First-principles data

crystal; space group; system; theory; remark; result
Y2ZnO4; C2/m; -; r2SCAN; -; "rms vibrational amplitude of Y in the a direction at 298 K 0.069 Å; b-axis RMS displacement of Y at 298 K 0.064 Å; u_rms,∥c(Y, 298 K) 0.067 Å; rms vibrational amplitude of Zn in the a direction at 298 K 0.080 Å; b-axis RMS displacement of Zn at 298 K 0.144 Å; u_rms,∥c(Zn, 298 K) 0.080 Å"
pre-perovskite PbTiO3; I4/m; Tl on Pb's site; r²SCAN with HSE06 band edges; -; "0–0 transition energy for electron capture starting from charge state 0 2.55 eV; relaxation energy for electron capture in charge state 0 1.14 eV; average phonon energy for electron capture in charge state 0 47 meV; lower-bound estimate of the Huang–Rhys parameter S for electron trapping in charge state 0 24.2; classical barrier for electron capture by multiphonon emission at a center of charge 0 0.44 eV; peak emission energy E_em for electron capture at charge 0 (if radiative) 1.41 eV"
TiP-type ZrAs; P63/mmc; -; r2SCAN; -; enthalpy of formation -1.33 eV/atom
LaGa; C2/c; -; r2SCAN; -; N(E) within ~0.4 eV of E_F 0.880 states/eV per atom
TaNb3Ru6; P21/m; -; r2SCAN; -; density of states at the Fermi level 0.58 per eV per atom
Ti2PdSi2; P4/mbm; -; r2SCAN; -; B_0 168 GPa
Ba3ScIrO6; R-3c; -; r2SCAN; -; "electron effective mass in the ab plane 10 m₀; electron effective mass along c 0.58 m₀"
SrLaCoH6; F-43m; V_La[0] defect, periodic cell with 36 atoms; rev-vdW-DF2; doubtful; total spin magnetic moment of the cell 0.001 Bohr magnetons
HfO2-Ta2O5-Al2O3 glass (17.3 mol% Ta2O5 and 10.9 mol% Al2O3, balance HfO2); -; -; r²SCAN+rVV10; a learned potential made the glass; "electronic dielectric constant 4.13; zero-frequency dielectric constant 16.5"
Ir2Cu2AgZn4Al; R-3m; -; r²SCAN+rVV10; -; atomic volume 13.4 Å³ per atom
YF3; Cmcm; holes; r²SCAN + spin-orbit coupling; -; "thermoelectric power (TEP) at 600 K with doping of 1e+18 per cubic centimetre 873 μV/K; thermoelectric power (TEP) at 600 K with doping of 1e+19 per cubic centimetre 675 μV/K; thermoelectric power (TEP) at 600 K with doping of 1e+20 per cubic centimetre 477 μV/K; thermoelectric power (TEP) at 600 K with doping of 1e+21 per cubic centimetre 282 μV/K"
AcMo3(BO3)4; R32; -; r²SCAN+U; -; magnitude of m_s(Mo) with SOC 1.74 Bohr magnetons